DFT results

* RbNbCl6 in C2/m: DFT (r2SCAN) density 2.791 g/cm³, mean distance to the nearest neighbour 2.511 Å, lattice constant a 8.032 Å, lattice constant b 9.625 Å, lattice constant c 6.272 Å, β of the conventional cell 106.3 °
* ZnN2O2F4 in Pmmn: r2SCAN+rVV10 density 3.20 g/cm³, energy above competing phases 2 meV/atom, cohesive energy 3.49 eV/atom
* KMoO2F in P3121: DFT-LDA density 5.00 g/cm³, energy above competing phases 98 meV/atom, states at Fermi level 0.43 per eV per atom
* Be13Sb in Fm-3c: DFT (r2SCAN) density 2.93 g/cm³, energy above competing phases 189 meV/atom, cohesive energy 3.52 eV/atom, states at Fermi level 0.15 per eV per atom; vs experiment: density = 3 g/cm³ (NaZn13 type, directly measured density)
* Ni2GaSb2 in P-3m1: DFT (r2SCAN) density 7.02 g/cm³, energy above competing phases 86 meV/atom, cohesive energy 3.65 eV/atom, states at Fermi level 0.41 per eV per atom
* Sn3MoO6 in P21: r2SCAN+rVV10 density 5.76 g/cm³, energy above competing phases 218 meV/atom, cohesive energy 4.95 eV/atom
* amorphous As29Se55Te16: r2SCAN+rVV10 (remark: a learned potential made the glass) density 4.660 g/cm³, Young's modulus 14.794 GPa, mean coordination 2.320, mean bond length 2.480 Å, formation energy 0.014 eV/atom
* Ni6BP2 in P-62m: DFT (r2SCAN) density 7.86 g/cm³, energy above competing phases -27 meV/atom, cohesive energy 5.00 eV/atom, states at Fermi level 0.22 per eV per atom
* InAl2N3 in Cmc21: DFT (PBEsol) density 4.91 g/cm³
* Sc4InYN6 in C2/m: DFT (r2SCAN) density 5.325 g/cm³, mean distance to the nearest neighbour 2.237 Å, lattice constant a 5.616 Å, lattice constant b 9.806 Å, lattice constant c 5.612 Å, β of the conventional cell 109.3 °
* RaYb2CoO5 in Immm: r2SCAN+U density 9.57 g/cm³, formation energy with spin-orbit coupling -2.876 eV/atom
* In4S3 in Pnnm: DFT (r2SCAN) density 4.75 g/cm³, cohesive energy 3.19 eV/atom
* Sm2Mn2Fe15 in R-3m: DFT (r2SCAN) density 7.68 g/cm³
* a-(TiO2)0.373(GeO2)0.321(HfO2)0.269(La2O3)0.036: r2SCAN+rVV10 (remark: a learned potential made the glass) density 5.61 g/cm³
* amorphous W64Nb36 alloy (at.%): DFT (r2SCAN) (remark: a learned potential made the glass) density 14.551 g/cm³, mean coordination 12.83, mean bond length 2.941 Å, formation energy 0.327 eV/atom
* amorphous Co84P16 alloy (at.%): DFT (r2SCAN) (remark: a learned potential made the glass) density 8.275 g/cm³, mean coordination 12.213, mean bond length 2.485 Å, formation energy -0.050 eV/atom
* La2MgTe4 in I-42d: r2SCAN+rVV10 density 6.14 g/cm³
* SrNbO2 in I4/mmm: DFT (r2SCAN) density 5.80 g/cm³, energy above competing phases 68 meV/atom
* HoAl3 in P63/mmc: DFT (r2SCAN) density 5.32 g/cm³, energy above competing phases -22 meV/atom, states at Fermi level 0.34 per eV per atom; vs experiment: HoAl3 (cubic, Pm-3m): density = 5.324 g/cm³ (X-ray density)
* a-(La2O3)0.361(HfO2)0.313(ZrO2)0.231(SiO2)0.095: r2SCAN+rVV10 (remark: a learned potential made the glass) density 6.567 g/cm³, Young's modulus 92.792 GPa, mean coordination of the cations 6.460, mean bond length 2.314 Å, formation energy -3.698 eV/atom
* Li2CaSiO4 in I-42m: DFT (r2SCAN) density 2.96 g/cm³, energy above competing phases -18 meV/atom, cohesive energy 5.55 eV/atom
* Mn5Si3 in P63/mcm: hybrid DFT (HSE06) density 5.43 g/cm³, energy above competing phases 12 meV/atom; vs experiment: density = 6.01 g/cm³ (hexagonal)
* a-(Ta2O5)0.587(Nb2O5)0.248(SiO2)0.165: r2SCAN+rVV10 (remark: a learned potential made the glass) density 6.265 g/cm³, Young's modulus 86.640 GPa, mean coordination of the cations 5.465, mean bond length 1.929 Å, formation energy -2.963 eV/atom
* TiO(SO3) in P21/c: DFT (r2SCAN) density 3.01 g/cm³, energy above competing phases 100 meV/atom, cohesive energy 5.35 eV/atom